HSE06 gives BiSb (Pnma) a calculated minimum direct energy gap of 0.18 eV.
r²SCAN predicts that MgAl<sub>4</sub>As<sub>4</sub> (P-3m1) has an enthalpy of formation of -0.5 eV per atom.
r²SCAN gives CoSiP (Pmn2<sub>1</sub>) a shear modulus of elasticity of 68.9 GPa and an elastic modulus (E) of 182 GPa.
r²SCAN predicts that Si<sub>2</sub>(CN<sub>2</sub>)N<sub>2</sub> (Aea2) has a crystallographic density D<sub>x</sub> of 2.23 g/cc, an energy above the lowest-energy combination of other phases of 85 meV per atom and an atomization energy per atom of 5.93 eV per atom.
r2SCAN linear response, Monte Carlo predicts that KMn<sub>4</sub>AsS<sub>3</sub> (Amm2) (transition: Néel) has a linear-response Néel temperature T<sub>N</sub> of 540 K.
r²SCAN gives LuHg<sub>2</sub>F<sub>7</sub> (Imm2) a calculated energy band gap of 2.1 eV.
LDA predicts that Ta<sub>3</sub>Sn (Pm-3n) has an enthalpy of formation of -0.1 eV per atom.
r²SCAN predicts that AcAu2In (Fm-3m) has a net magnetic moment μ of 0.0 μB per atom.
PBEsol gives face-centered cubic Pd ((001)-plane biaxial strain: -1%) an intrinsic resistivity at 300 K of 8 μΩ-cm. When unstrained Pd (fcc, Fm-3m) is measured, the resistivity is 10.8 μΩ cm (273 K).
PBEsol+DMFT at 600 K with a fixed double counting gives Ti<sub>3</sub>VSn<sub>2</sub> (P-6m2) (double counting: fixed, kelvin: 600) a magnetic-ion share of the DMFT DOS at the gap edge where that share is smaller (0 if gapless or if a wide band sets the gap) of 0.0 %.
PBE predicts that NbAl (I4<sub>1</sub>/amd) has a mean atomic volume of 17 Å³/atom.
PET-OMat-S+D3(BJ) (machine-learned potential) gives HfZrS<sub>4</sub> (P-3m1) ((3,3) superlattice) a mean atomic volume of 22 Å³/atom.
the Bethe-Salpeter equation (on r2SCAN's bands) gives 1T-ZrS<sub>2</sub> a S<sub>1</sub> exciton binding energy (BSE) of 0.276 eV, an energy separation from S<sub>1</sub> to the first bright excitonic state of 0.000 meV, a total oscillator strength density of the lowest-lying bright exciton of 0.48 per nm³, a lowest bright exciton oscillator strength for optimally polarised light of 0.7 per nm³ and a singlet–triplet exchange splitting of the lowest exciton of 41.8 meV.
r2SCAN+U predicts that NaFeCrO5 (P21) has a maximum magnetic moment on an individual atom of 3.69 μ_B, a volume magnetization μ<sub>0M</sub> of 0.00 T and a FM stabilisation energy against the most favourable competing order of -248.6 meV per magnetic atom.
r²SCAN gives AlPO4 (Cmcm) a calculated minimum direct energy gap of 6.25 eV.
HSE06 predicts that NaTlS<sub>2</sub> (R-3m) has a calculated energy band gap of 1.5 eV.